Ba2AlTe4 (P21/m) by PBEsol => average volume per atom 35.3 A^3/atom
1T-hafnium(IV) sulfide (P3̄m1), vanadium replacing Hf by r²SCAN+rVV10 with HSE06 band edges => 0–0 transition energy for electron capture starting from charge state 0 1.19 eV, reorganisation energy λ for electron capture by a centre of charge 0 0.43 eV, mean phonon energy of the q → q − 1 electron-capture transition with q = 0 33 meV, lower bound on the Huang–Rhys factor S for electron capture in charge state 0 13.1, classical barrier height E_b for radiationless electron capture at defect charge 0 0.34 eV, E_em (radiative e⁻ capture, initial charge 0) 0.76 eV
Pt₃Fe₅ (I4/mmm) by MACE-MPA-0 (machine-learned potential) => G_H 75.01 GPa, isotropic Young's modulus in the Voigt–Reuss–Hill (VRH) scheme 200.5 GPa, c11 277.3 GPa, c12 149.6 GPa, c13 184.7 GPa, c33 248.0 GPa
SnCo₂FeN (P4/mmm) by r²SCAN => imaginary dielectric function ε_2 (interband only) at 3 eV 17, imaginary dielectric function ε_2 (interband only) at 5 eV 13
Hf₅CN₄ (R3̄m) by r²SCAN => plasma frequency ω_p 7.38 eV, rms electron group velocity at E_F 9.47 ×10⁵ m/s, ρ_0λ product 8.99 ×10⁻¹⁶ Ω m², smallest principal plasma frequency 6.86 eV, max. plasma freq. 7.63 eV, ρ × λ (best axis) 8.44 ×10⁻¹⁶ Ω m²
VRbCl₆ (C2/c) by r²SCAN+rVV10 => incompressibility 18 GPa
CuCeCsS₃ (Cmcm), at 600 K by r²SCAN+rVV10 => a-axis lattice thermal conductivity of a single 100 nm grain 1.3 W/(m·K), lattice thermal conductivity along the b axis within a single 100 nm grain 0.45 W/(m·K), lattice contribution to the thermal conductivity along c within one grain of size 100 nm 1.2 W/(m·K)
Na2LiBe2F7 (P-421m) by the Bethe-Salpeter equation for an X-ray absorption spectrum (on r²SCAN's bands) (remark: at one of F's 3 sites) => BSE absorption cross-section at the first F K-edge peak 1.33 Mb